At the MACE-MPA-0 (machine-learned potential) level, MgRh₂NiC (No. 123) shows a unit-cell volume (5 atoms) of 62.23 Å³ and a volume per atom of 12.45 Å³. According to r²SCAN, Mg6Zr2C (P-3m1) has a cell volume V of 191.5 Å³ and a number of formula units Z of 1. At the PBEsol level, W₅Ag₃ (No. 35) shows a volume of the conventional unit cell of 256.2 Å³ and a number of atoms in the cell of 16. According to HSE06, In3GaSc2P6 (C222) has a volume of the unit cell of 597.6 Å³ and a number of formula units Z of 2. At the PBE level, KScZr₂O₆ (No. 123) shows a unit cell volume of 136.6 Å³ and a number of formula units Z of 1. At the r²SCAN level, Y4NpN5 (I4/m) shows a unit cell volume (Z = 2) of 294.0 Å³. According to HSE06, CdO (Fm-3m) has a volume of the conventional unit cell (8 atoms) of 104.2 Å³. According to PBE, HgCdTe2 (R3m) has a unit cell volume (hexagonal axes) of 435.5 Å³ and a number of formula units Z of 3. According to r²SCAN, Dy₂Ti₂O₅Se₂ (No. 139) has a unit cell volume (22 atoms) of 345.2 Å³. According to Stillinger-Weber (force field), Cd2ZnTe3 (I-4m2) has a cell volume V (Z = 2) of 383.9 Å³ and a volume per atom of 31.99 Å³. According to r²SCAN, AgCu₂Al (No. 123) has a cell volume V of 54.54 Å³, a number of atoms in the cell of 4 and a volume per atom of 13.64 Å³. According to HSE06, Pb₂CuO₄ (No. 139) has a unit-cell volume of 182.9 Å³, a number of formula units Z of 2 and a volume per atom of 13.07 Å³. According to PBEsol, Cs₅HBr₄ (No. 12) has a volume of the unit cell of 873.6 Å³ and a number of atoms in the cell of 20. According to PBE, BeAlGaO₄ (No. 11) has a cell volume V (Z = 2) of 155.5 Å³. According to GFN1-xTB (tight binding), InGa5P2As4 (Pm) has a cell volume V of 283.8 Å³ and a number of formula units Z of 1. According to PBE, M'-yttrium orthotantalate has a unit cell volume of 150.9 Å³ and a number of formula units Z of 2. At the r²SCAN level, V₃Fe₂ (No. 12) shows a cell volume V of 117.8 Å³ and a number of formula units Z of 2. According to MEAM (force field), MnFe₂ (No. 164) has a unit cell volume of 35.74 Å³ and a number of formula units Z of 1. At the r²SCAN level, CoPtNi2Si4 (I4mm) shows a unit cell volume of 191.9 Å³ and a number of formula units Z of 2. At the PBEsol level, SrCaNi4F12 (C2/m) shows a volume of the unit cell (36 atoms) of 472.8 Å³. According to r²SCAN, Ca₃TaO₆ (No. 148) has a conventional cell volume (hexagonal axes) of 860.4 Å³, a number of formula units Z of 6 and a volume per atom of 14.34 Å³. According to HSE06+D3, C4H8N2O2Se (P-1) has a volume of the unit cell of 336.3 Å³ and a number of formula units Z of 2. According to r2SCAN+rVV10, ScZrSb (No. 139) has a unit cell volume (12 atoms) of 273.7 Å³. At the r²SCAN level, ZnInAsSe (R3m) shows a volume of the conventional unit cell (hexagonal axes) of 310.1 Å³ and a number of formula units Z of 3.